DFT results

Task: estimate the HSE06 result for H vacancy in hydrogenated amorphous silicon, with 10% H (mean over sites, Fermi level at the valence band's top, against H2 molecules) (remark: this method failed its lab check in oxides; a learned potential made the glass).
Answer: formation energy for q = +1 -0.20 eV, formation energy for q = 0 0.33 eV and formation energy for q = -1 1.06 eV

Task: estimate the r2SCAN result for hafnium incorporated on the zirconium site in a-ZrO2 (site average, Fermi energy at the valence band edge, μ_Hf from hcp Hf, μ_Zr from ω-Zr) (remark: the same calculation in HSE06 failed its lab check; a learned potential made the glass).
Answer: formation energy for q = +1 -0.44 eV, formation energy for q = 0 -0.19 eV and formation energy for q = -1 3.62 eV

Q: What does r2SCAN give for iridium incorporated on the lanthanum site in a-La2O3 (Δμ_Ir = 0 (fcc), Δμ_La = 0 (dhcp), EF − E_VBM = 0, site average) (remark: the same calculation in HSE06 failed its lab check; a learned potential made the glass)?
A: The formation energy for q = +2 is 5.11 eV, the formation energy for q = +1 is 6.38 eV, the formation energy for q = 0 is 7.79 eV, the formation energy for q = -1 is 9.58 eV and the formation energy for q = -2 is 12.10 eV.

Task: estimate the r2SCAN result for carbon incorporated on the oxygen site in a-SnO2 (mean of the sampled sites, Fermi energy at the valence band edge, μC from graphite, other μ from molecular O2) (remark: the same calculation in HSE06 failed its lab check; a learned potential made the glass; only 2 of 6 sites gave a value).
Answer: formation energy for q = -1 8.40 eV

Task: estimate the r2SCAN result for Ce on Hf's site in amorphous HfO2 (mean over sites, Fermi level at the valence band's top, against fcc Ce and hcp Hf) (remark: the same calculation in HSE06 failed its lab check; a learned potential made the glass).
Answer: formation energy for q = +1 0.76 eV, formation energy for q = 0 0.97 eV and formation energy for q = -1 3.80 eV